First-principles data

| Crystal | Symmetry | System | experiment | Theory | Remark | Result |
|---|---|---|---|---|---|---|
| cubic TaIrSi | F$\bar{4}$3m, #216 | - | - | DFT-r2SCAN | - | c$_{V}$(298 K) 0.169 J g⁻¹ K⁻¹ |
| cubic Laves phase LaAl$_{2}$ | Fd$\bar{3}$m, #227 | - | bulk modulus 69 GPa | DFT-r2SCAN | - | K$_{0}$ 71 GPa |
| tetragonal Al$_{2}$CS | I$\bar{4}$2d, #122 | - | - | SevenNet-l3i5 (machine-learned potential) | - | polycrystalline shear modulus in the Voigt-Reuss-Hill approximation 52.42 GPa; Young's modulus (Voigt–Reuss–Hill average) 136.8 GPa; C$_{11}$ 160.1 GPa; C$_{12}$ 98.13 GPa; C$_{13}$ 95.99 GPa; C$_{33}$ 151.6 GPa |
| monoclinic NiPtBi$_{3}$ | P2$_{1}$/m, #11 | at 4 GPa | - | DFT-HSE06 | - | electronic DOS in a window of about ±0.2 eV centered on the Fermi energy 0.381 states/eV per atom |
| orthorhombic BaSrZr$_{2}$SeS$_{5}$ | Pmc2$_{1}$, #26 | gap: own, wavelength: 1550, thickness: 500 | - | r²SCAN with independent particles and r²SCANh's gap, at long wavelengths | - | long-wavelength refractive index (IPA) 2.79; independent-particle birefringence Δn in the long-wavelength limit 0.095 |
| trigonal Sr$_{2}$LaFe$_{3}$O$_{9}$ | P$\bar{3}$m1, #164 | - | - | r²SCAN+U | - | valence-band hole effective mass within the ab plane 2.4 m_0; m$_{h}$* along c 3.6 m_0 |
| amorphous BeO on GaAs | - | - | - | DFT-r2SCAN | a learned potential made the glass; this method failed its lab check | dielectric layer mass density 2.383 g/cm3; insulator's high-frequency relative permittivity ε$_{∞}$ 2.650 |
| YCuZnSi2 | I-4m2 | - | - | DFT-r2SCAN | - | reflectance at a wavelength of 450 nm 51 %; reflectance at a wavelength of 550 nm 49 %; reflectance at a wavelength of 633 nm 51 %; reflectance at a wavelength of 650 nm 51 % |